Simulation summary

AgAu2In2Pt in R3m, rhombohedral, P = 4.5 GPa | r2SCAN+SOC | density of states within about 0.2 eV of the Fermi level 0.364 states/eV per atom
CuO3Rb3 in P-1, triclinic | HSE06 | theoretical band gap 2.67 eV
AlMoNb14 in P4/mmm, tetragonal | r2SCAN | mean interband ε2 from 800 to 2500 nm 59
SrHfO3 (001) with a Sb2Se3 (100) overlayer | r2SCAN+rVV10 | work of separation 0.59 J/m² | shortest distance across 2.12 Å | interface dipole 0.42 eV
AlAuCuMg3Y3 in P-6, hexagonal | r2SCAN | colour CIELAB (L*) 84 | colour CIELAB (a*) -3 | colour CIELAB (b*) 8 | colour CIELAB (C*) 9
Au4Ba2Ge3Pd in P-4m2, tetragonal | r2SCAN | unscreened plasma energy of free electrons 3.94 eV | least unscreened plasma energy over polarisations 2.34 eV | lowest plasmon 11.58 eV | sunlight absorbed by an opaque piece 43 % | daylight through a 10 nm film 24 % | width of hyperbolic range 0.00 eV
C20H5F5 in P-1, triclinic | r2SCAN+rVV10 | mean Bader charge (C) 0.15 e | mean Bader charge (F) -0.67 e
(100) BeHgS2 surface in Pna2_1, orthorhombic, film 9.6 angstroms in thickness | HSE12s | surface ionization energy 6.70 eV